compound, space group, functional, remark, magnetic moment [μB/formula unit]
Ba₃VSiO₇, "P2₁, #4", r2SCAN+U, the magnetic order is undecided, 1.00
BiMgCo₃O₈, "R3̄m, #166", r2SCAN+U, -, 0.00
Co4Ag3Pd, R-3m, WC, another spin order may be lower, 7.25
Ba₂Ca(O₂)₃, "C2/m, #12", r2SCAN+rVV10, -, 0.00
Co3Pd5, P4/mmm, HSE06, -, 8.24
Zr₂CrMn₂Pd₁₃, "P6̄2m, #189", r²SCAN, the magnetic order is undecided, 4.38
CaZrTeO₆, "Pna2₁, #33", r²SCAN, -, 0.00
Ta₂ON₂, "Cmc2₁, #36", r²SCAN, -, 0.00